Calculations on Ga3InP2Sb2 in P-4m2, no. 115 ((001) in-plane biaxial strain of -1%) with r²SCAN yield an atomic volume of 25.5 Å^3/atom. Calculations on Sn2SeS in Cm, no. 8 with WC (remark: doubtful: it includes the strain energy of another functional's geometry) yield an energy relative to the composition-weighted average of SnS and SnSe in their I4/m forms of 5.395 meV/atom. With r²SCAN+rVV10, we obtain for SrCs6Br8 in R-3, no. 148 a hull distance of 35 meV/atom, a cohesive energy of 3.34 eV atom⁻¹ and a density of 3.91 g/cm3. With r²SCAN+rVV10 with HSE06 band edges, we obtain for the lithium interstitial in rock-salt barium telluride (in the growth environment that most promotes this defect) an energy of defect formation with the Fermi level at the gap centre of -0.58 eV. Calculations on the Cd0.625Zn0.375Se/Zn0.1875Mg0.8125Se0.75Te0.25 heterojunction, strained to InP (001) with HSE06 with spin–orbit coupling yield a conduction band lineup (Zn0.1875Mg0.8125Se0.75Te0.25 measured from Cd0.625Zn0.375Se) of 0.984 eV, a valence band lineup (Cd0.625Zn0.375Se measured from Zn0.1875Mg0.8125Se0.75Te0.25) of 0.0927 eV, a computed band gap of Cd0.625Zn0.375Se of 1.62 eV and a computed band gap of Zn0.1875Mg0.8125Se0.75Te0.25 of 2.70 eV. Calculations on Nb3O5 in Cc with PBEsol+U yield a maximum polar-mode LO frequency ωLO of 793 cm⁻¹. Calculations on a (100) slab of Cu2Mg2Ca in I4/mmm, no. 139 (slab thickness = 8.3 Å) with r²SCAN+D3(BJ)-ATM yield a work function φ of 3.58 eV. Calculations on TiCs2Te2Se in P-1, no. 2 with r²SCAN+rVV10 yield an energy offset between the first and second valence bands of 0.05 eV.